DFT results

ScPS4 [I-4] / PBEsol / unit cell volume (Z = 2) 264.2 Å³ / volume per atom 22.02 Å³
Ba2TlNbO6 [Fm-3m] / r²SCAN / unit cell volume (Z = 4) 600.1 Å³
KSrVO$_{4}$ [#62] / r²SCAN / cell volume V (28 atoms) 431.5 Å³ / volume per atom 15.41 Å³
Rb5O [P-6] / optB86b-vdW / unit cell volume 2106 Å³ / number of atoms in the cell 36 / volume per atom 58.49 Å³
Sr4Ir2O9 [P-3m1] / r²SCAN / unit cell volume 216.4 Å³ / number of formula units Z 1
Sr$_{6}$ZrO$_{8}$ [#225] / rigid-ion Morse (force field) / volume of the unit cell 1063 Å³ / number of atoms in the cell 60
In$_{2}$Ga$_{3}$As$_{2}$Sb$_{3}$ [#44] / PBEsol / volume of the unit cell 568.3 Å³ / number of formula units Z 2
NaCuReCl6 [P21] / r2SCAN+rVV10 / unit cell volume (Z = 2) 416.2 Å³
Ni3V3S8 [Cm] / r²SCAN / volume of the unit cell 439.6 Å³ / number of atoms in the cell 28
HfNbN [P4/nmm] / LDA / volume of the unit cell (Z = 2) 81.04 Å³
Na$_{2}$WO$_{4}$ [#63] / r²SCAN / unit cell volume (28 atoms) 419.7 Å³
LaTiAl2O6 [P-3m1] / MACE-MPA-0 (machine-learned potential) / unit-cell volume 116.7 Å³ / number of atoms in the cell 10
Mo3Co5 [Cmmm] / HSE06 / unit cell volume (16 atoms) 188.9 Å³ / volume per atom 11.80 Å³
TlOCl [#12] / r2SCAN+rVV10 / cell volume V (24 atoms) 464.6 Å³
CdHgSSe [#17] / PET-OMat-S (machine-learned potential) / cell volume V 227.3 Å³ / number of formula units Z 2
Zr3Mo2Al3B [Cmcm] / r²SCAN / cell volume V (36 atoms) 595.8 Å³
Mg$_{2}$RhH$_{5}$ [#129] / r2SCAN+rVV10 / conventional cell volume (Z = 2) 141.3 Å³
Cd$_{2}$ZnSTe$_{2}$ [#44] / PET-OMat-S+D3(BJ) (machine-learned potential) / volume of the unit cell 348.7 Å³ / number of formula units Z 2 / volume per atom 29.06 Å³
LiYSe$_{2}$ [#166] / PBEsol / volume of the unit cell (hexagonal axes, Z = 3) 267.0 Å³
V$_{3}$Al$_{4}$ [#71] / PET-OMAD-S (machine-learned potential) / volume of the unit cell 199.5 Å³ / number of atoms in the cell 14 / volume per atom 14.25 Å³
TaNb$_{2}$Au$_{6}$Ga$_{3}$ [#65] / PBEsol / cell volume (Z = 2) 402.1 Å³
AuAlTe$_{2}$ [#122] / PBEsol+SOC / cell volume (Z = 4) 469.9 Å³
Li [Im-3m] / PBE / unit cell volume 40.31 Å³ / number of atoms in the cell 2
Cd$_{3}$In [#221] / rSCAN / unit cell volume 90.99 Å³ / number of formula units Z 1
CuAl$_{2}$PTe$_{2}$ [#119] / LDA / unit cell volume 288.8 Å³ / number of atoms in the cell 12 / volume per atom 24.06 Å³
MgMn$_{5}$O$_{8}$ [#119] / HSE06 / unit cell volume 309.4 Å³ / number of formula units Z 2
CsCuPS$_{3}$ [#14] / r2SCAN+rVV10 / cell volume V 1202 Å³ / number of formula units Z 8 / volume per atom 25.05 Å³
Hf$_{2}$NiSi$_{2}$ [#12] / PBEsol / unit cell volume 305.2 Å³ / number of formula units Z 4 / volume per atom 15.26 Å³
ZrIr$_{2}$In [#225] / r²SCAN / volume of the unit cell (16 atoms) 276.9 Å³
Ca$_{6}$SnO$_{8}$ [#225] / CHGNet 0.3.0 (machine-learned potential) / cell volume (60 atoms) 887.0 Å³
CaSiO$_{3}$ [#74] / SevenNet-0 (machine-learned potential) / unit cell volume (20 atoms) 187.1 Å³
Ge2SeTe [P21/m] / rev-vdW-DF2 / unit cell volume 204.4 Å³ / number of atoms in the cell 8